Simulation summary

Compound, Symmetry, Functional, Conventional cell volume [Å³], Number of formula units Z
orthorhombic Y3Pd3Al2Cd, Amm2, r2SCAN, 368.4, 2